* Ru1 Sc4 Zn1 (P4/mmm, No. 123): r2SCAN+D3(BJ) unit cell volume (6 atoms) 119.4 Å³
* Ge1 Si1 Th2 (Pmc21, No. 26): r2SCAN unit cell volume 201.2 Å³, number of atoms in the cell 8
* ZrHfO4 (P4/mmm): r2SCAN unit cell volume 65.30 Å³, number of formula units Z 1, volume per atom 10.88 Å³
* S7 Se1 Sn3 Ti1 (P3m1, No. 156): PET-OMat-S+D3(BJ) (machine-learned potential) unit cell volume 265.0 Å³, number of atoms in the cell 12, volume per atom 22.08 Å³
* As1 B4 N2 P1 (Pm, No. 6): PBEsol unit cell volume (8 atoms) 73.47 Å³, volume per atom 9.184 Å³
* SiHF3 (R3m): rev-vdW-DF2 unit cell volume (hexagonal axes) 234.3 Å³, number of formula units Z 3
* Al2 As1 Ga2 P1 Sb2 (Pm, No. 6): rSCAN unit cell volume (8 atoms) 201.9 Å³
* Ga2SnGeO7 (P-1): HSE06 unit cell volume 226.4 Å³, number of formula units Z 2
* Cu1 Si1 Y1 (P63/mmc, No. 194): PET-OMat-S (machine-learned potential) unit cell volume 111.2 Å³, number of atoms in the cell 6
* Ga2 Se1 Te1 (R-3m, No. 166): HSE06 unit cell volume (hexagonal axes) 273.6 Å³, number of formula units Z 3
* C1 Si7 (P-4m2, No. 115): PBE unit cell volume (8 atoms) 140.8 Å³
* B4 Eu1 Mn1 (Cmmm, No. 65): r2SCAN unit cell volume 242.9 Å³, number of atoms in the cell 24
* schiavinatoite (NbBO4): HSE06 unit cell volume 210.7 Å³, number of atoms in the cell 24
* Nb2Re2Se5Te3 (P3m1): rev-vdW-DF2 unit cell volume (12 atoms) 274.7 Å³
* Pt12 Sc3 Zr1 (P4/mmm, No. 123): r2SCAN unit cell volume 253.9 Å³, number of formula units Z 1
* Ba4 Nb13 O22 Rb1 (P4/nmm, No. 129): r2SCAN unit cell volume (80 atoms) 1100 Å³
* Dy1 Ni1 Sb1 (F-43m, No. 216): r2SCAN unit cell volume (Z = 4) 251.0 Å³
* Ca1 Cu4 P2 (R-3m, No. 166): r2SCAN unit cell volume (hexagonal axes) 309.0 Å³, number of atoms in the cell 21
* C4 Mo2 Ta1 W1 (P3m1, No. 156): MACE-MPA-0 (machine-learned potential) unit cell volume 84.79 Å³, number of atoms in the cell 8, volume per atom 10.60 Å³
* rock-salt LaAs (Fm-3m): r2SCAN unit cell volume 238.5 Å³, number of atoms in the cell 8, volume per atom 29.81 Å³
* Cl6 Hf1 Rb2 (R-3, No. 148): HSE06 unit cell volume (hexagonal axes, 27 atoms) 824.3 Å³
* m-ZrO2: PBEsol unit cell volume 139.8 Å³, number of atoms in the cell 12, volume per atom 11.65 Å³
* In1 O7 V1 Zn4 (P63/mmc, No. 194): PBE+U unit cell volume 325.8 Å³, number of formula units Z 2
* Hf5Ti3Ta6 (Pm): PET-OMat-S (machine-learned potential) unit cell volume 272.9 Å³, number of formula units Z 1, volume per atom 19.49 Å³
* F6 K1 Na1 Ni1 (F-43m, No. 216): PBE+U unit cell volume (Z = 4) 509.8 Å³, volume per atom 14.16 Å³
* NaSrSb (P63/mmc): AM05 unit cell volume (Z = 2) 187.9 Å³
* YCo3Ga2 (P6/mmm): r2SCAN unit cell volume 266.6 Å³, number of formula units Z 3
* Cu1 La1 Nb2 O7 (P4/mmm, No. 123): r2SCAN unit cell volume (11 atoms) 176.1 Å³
* Fe1 Te4 Ti2 (C2/m, No. 12): r2SCAN unit cell volume 312.0 Å³, number of atoms in the cell 14
* Ca2 N4 Sn1 Zr1 (P2/m, No. 10): HSE06 unit cell volume 105.0 Å³, number of formula units Z 1
* Al1 C2 Sc3 (P63/mmc, No. 194): r2SCAN unit cell volume (12 atoms) 196.6 Å³, volume per atom 16.38 Å³
* S1 Se3 Tl4 (Fmm2, No. 42): PBEsol unit cell volume 865.8 Å³, number of formula units Z 4